Calculated properties

Calculations on orthorhombic Cr3GeO8 (space group Pmmm) with DFT (LDA) (remark: another spin order may be lower) yield a magnetic moment per formula unit of 6.0 μB. With DFT-r2SCAN, we obtain for Sc2InN3 (space group Amm2) a magnetic moment per formula unit of 0.00 μB. With DFT-r2SCAN, we obtain for Ni2MnGa (space group Fm-3m) a magnetic moment per formula unit of 4.76 μB. Calculations on orthorhombic FeCo3 (space group Cmmm) with revTPSS (remark: another spin order may be lower) yield a magnetic moment per formula unit of 7.50 μB. With DFT-r2SCAN, we obtain for RbSrCuF6 (space group Imma) a magnetic moment per formula unit of 0.00 μB. With DFT-r2SCAN, we obtain for monoclinic CuGa3O5 (space group P21/m) a magnetic moment per formula unit of 0.00 μB. With DFT-r2SCAN, we obtain for orthorhombic TiNb (space group Pmma) a magnetic moment per formula unit of 0.00 μB. Calculations on Sr2OsH6 (space group Fm-3m) with DFT-r2SCAN yield a magnetic moment per formula unit of 0.00 μB. With DFT-PBE, we obtain for rhombohedral Na2Fe3F8 (space group R3m) a magnetic moment per formula unit of 0.00 μB. With DFT-r2SCAN, we obtain for cubic TiNiBe2 (space group Fm-3m) a magnetic moment per formula unit of 0.00 μB. With DFT-PBE, we obtain for rhombohedral VOF (space group R-3) (remark: another spin order may be lower) a magnetic moment per formula unit of 2.00 μB. With DFT-r2SCAN, we obtain for tetragonal CaLa2Bi2 (space group I4/mmm) a magnetic moment per formula unit of 0.00 μB. Calculations on antiperovskite Ti3TlN with DFT-r2SCAN yield a magnetic moment per formula unit of 0.00 μB. With DFT-r2SCAN, we obtain for MgPd2 (space group Pnma) a magnetic moment per formula unit of 0.00 μB. With DFT-r2SCAN, we obtain for PaBr4 (space group I41/amd) (remark: other calculations of this phase find no net moment) a magnetic moment per formula unit of 1.0 μB. Calculations on Ca2FeO3Br (space group P4/nmm) with DFT (LDA) (remark: not the ground state) yield a magnetic moment per formula unit of 4.33 μB.